When LuNNiSi (space group P4/nmm, No. 129) is calculated with LDA, the cell volume V is 99.45 Å³, the number of formula units Z is 2 and the volume per atom is 12.43 Å³.